Crystal	Method	Interface dipole (ID) [eV]
trigonal CaCd2As2(0001)/cubic ZnTe(111)A, coincidence cell 2	r²SCAN+rVV10	-0.298